Calculated properties

| crystal | space group | functional | mean free-carrier plasma frequency ωpl [eV] |
|---|---|---|---|
| KBaTa₂O₆ | #225 | r²SCAN, from the Fermi surface | 3.97 |